DFT results

Formula & Space group & Method & Result \\
\hline
ZnPd$_2$In & P4/mmm, tetragonal & PET-OMat-S (machine-learned potential) & unit cell volume 64.99 Å³; number of formula units Z 1 \\
Ti$_{12}$In$_2$TlSn & P-6m2, hexagonal & MACE-MPA-0 (machine-learned potential) & unit cell volume (16 atoms) 290.3 Å³ \\
Pb$_2$ZrRuO$_6$ & Pmm2, orthorhombic & SevenNet-0 (machine-learned potential) & unit cell volume 140.3 Å³; number of formula units Z 1; volume per atom 14.03 Å³ \\
Sc$_3$NbO & Pm-3m, cubic & DFT (PBEsol) & unit cell volume 83.71 Å³; number of formula units Z 1; volume per atom 16.74 Å³ \\